r2SCAN + SOC predicts that electrons in hexagonal ZrO (space group P-62m) (remark: The undoped crystal's own electrons and holes change the coefficient by 10 μV/K or more up to 10²⁰ per cm³ at 300 K, up to 10²⁰ at 600 K and up to 10²⁰ at 900 K, and the second set's often at heavier doping and lower temperature too. Those values, of which some even have their sign reversed, hang on the overlap, and on giving electrons and holes the same relaxation time. r2SCAN can close a real gap. HSE06 gives these bands no gap) has a largest ratio of power factor to scattering time at 300 K of 8.7 ×10¹⁰ W/(m K² s), a largest ratio of power factor to scattering time at 600 K of 19 ×10¹⁰ W/(m K² s) and a largest ratio of power factor to scattering time at 900 K of 26 ×10¹⁰ W/(m K² s). HSE06 + SOC predicts that mobile electrons in CuSrTeF (space group P4/nmm) has a maximum PF/τ at 300 K with a Seebeck coefficient of at least 100 μV/K in magnitude of 3.2 ×10¹⁰ W/(m K² s) and a maximum PF/τ at 600 K with a Seebeck coefficient of at least 100 μV/K in magnitude of 17 ×10¹⁰ W/(m K² s).